Q: What does optB88-vdW give for the point defect Sn_{Ge} (4-fold site) in La2Au4GaGe3 (C222) (1 in 9)?
A: The DOS near EF (about ±0.4 eV) is 0.367 states/eV per atom.

Task: estimate the DFT-r2SCAN result for ordered LaZnAs0.5P0.5 (C2/m).
Answer: DOS near EF (about ±0.4 eV) 0.366 states/eV per atom, max. Γ phonon freq. (computed cell) 321.5 1/cm and ΔE_mix vs. P63/mmc LaZnAs and P63/mmc LaZnP 3.252 meV/atom

Q: What does DFT-HSE06 give for Ta3Nb2Fe (Cmmm) (no spin)?
A: The DOS near EF (about ±0.4 eV) is 0.703 states/eV per atom.

Q: What does r²SCAN+D3(BJ) give for the point defect Al_{Ga} in Sc4Pd2CuGa (R-3m) (1 in 4)?
A: The DOS near EF (about ±0.4 eV) is 0.600 states/eV per atom.

Q: What does vdW-DF-cx give for La6PtSe3S2 (P-1)?
A: The DOS near EF (about ±0.4 eV) is 0.613 states/eV per atom.

Task: estimate the optB88-vdW result for WCrO4 (Immm) (remark: doubtful: the cell's symmetry or starting geometry may have kept it from a lower structure).
Answer: DOS near EF (about ±0.4 eV) 0.295 states/eV per atom

Task: estimate the DFT-PBEsol result for CoNi3B2 (Fmm2).
Answer: DOS near EF (about ±0.4 eV) 0.773 states/eV per atom, spin polarisation near the Fermi level -16.34 % and maximum site-projected spin moment 0.583 μ_B

Q: What does rMS-RPBEl give for ordered VS0.8Se1.2 (P3m1) (-3.6% uniaxial strain along [1-100], other dimensions held)?
A: The DOS near EF (about ±0.4 eV) is 0.603 states/eV per atom.

Q: What does DFT-PBEsol give for Mn2Pd3 (I4/mmm) (spins 120° spiral)?
A: The DOS near EF (about ±0.4 eV) is 0.524 states/eV per atom, the maximum site-projected spin moment is 3.801 μ_B and the energy relative to the solution from a ferromagnetic initial guess is -67.80 meV per Mn atom.
When Mn2Pd3 (phase not stated) is measured, the ordered moment is 4.1 μB (for Mn, neutron diffraction).

Q: What does SG4 give for AuCu2Sn3 (P63/mmc)?
A: The DOS near EF (about ±0.4 eV) is 0.321 states/eV per atom.

Q: What does DFT-PBEsol give for the point defect Hg_{In} in Ni3Sn-type Ti3In (1 in 6) (remark: doubtful: the average over energy may be far from the value at the Fermi level itself, and can even change the other way)?
A: The DOS near EF (about ±0.4 eV) is 1.288 states/eV per atom.

Q: What does DFT-r2SCAN give for MnFeGa (Pnma)?
A: The DOS near EF (about ±0.4 eV) is 0.405 states/eV per atom, the spin polarisation near the Fermi level is -28.71 %, the G_VRH is 70.66 GPa, the Young's modulus (Voigt–Reuss–Hill average) is 178.4 GPa, the maximum site-projected spin moment is 3.458 μ_B and the νH is 0.263.

Q: What does DFT-r2SCAN give for WTa2Al8 (C2/m) (-3% uniaxial strain along [001])?
A: The DOS near EF (about ±0.4 eV) is 0.346 states/eV per atom, the energy relative to the unstrained structure is 8.264 meV/atom and the axial stress under uniaxial loading (tensile positive) is -5.804 GPa.

Task: estimate the HSE06+D3(BJ) result for ordered Zr0.25Ti0.75Te2 (R-3m) (-1.5% uniaxial strain along [1-100], other dimensions held).
Answer: DOS near EF (about ±0.4 eV) 0.249 states/eV per atom

Task: estimate the rVV10 result for CdI2-type iron dibromide (spins 120° spiral).
Answer: DOS near EF (about ±0.4 eV) 0.970 states/eV per atom, maximum site-projected spin moment 3.404 μ_B and ΔE vs. the FM-start solution 71.79 meV per Fe atom
When FeBr2 (P-3m1) is measured, the ordered moment is 4.2 μB (for Fe, 4.2 K).

Q: What does optB88-vdW give for Sr2MoH2 (Fmmm)?
A: The DOS near EF (about ±0.4 eV) is 0.733 states/eV per atom, the spin polarisation near the Fermi level is -59.08 % and the maximum site-projected spin moment is 3.018 μ_B.

Q: What does DFT-r2SCAN give for EuGa4 (I4/mmm) (remark: doubtful)?
A: The DOS near EF (about ±0.4 eV) is 0.558 states/eV per atom.

Task: estimate the DFT-r2SCAN result for NbW3Mo2 (P4/mmm).
Answer: DOS near EF (about ±0.4 eV) 0.451 states/eV per atom

Task: estimate the DFT-PBEsol result for HfNb3C2N2 (Cm).
Answer: DOS near EF (about ±0.4 eV) 0.365 states/eV per atom

Task: estimate the HSE03 result for FeCoPd4Ni10 (C2/m) (+1% uniaxial strain along [010], other dimensions held).
Answer: DOS near EF (about ±0.4 eV) 0.377 states/eV per atom, spin polarisation near the Fermi level -41.57 % and maximum site-projected spin moment 3.405 μ_B

Q: What does HISS give for the neutral point defect V_{Al} (next to 12 Al) in TiAl6 (C2/m) (56-atom cell)?
A: The DOS near EF (about ±0.4 eV) is 0.436 states/eV per atom.

Q: What does HSE12s give for Fe4MnRuPt4Ni2 (P4mm)?
A: The DOS near EF (about ±0.4 eV) is 0.348 states/eV per atom, the spin polarisation near the Fermi level is -36.21 % and the maximum site-projected spin moment is 4.199 μ_B.

Task: estimate the DFT-r2SCAN result for the point defect Ca_{La} (11-fold site) in La5Ni5Cu2 (C2/m) (1 in 15).
Answer: DOS near EF (about ±0.4 eV) 0.656 states/eV per atom

Q: What does BEEF-vdW give for Ni3GeSe2 (P63/mmc)?
A: The DOS near EF (about ±0.4 eV) is 0.764 states/eV per atom.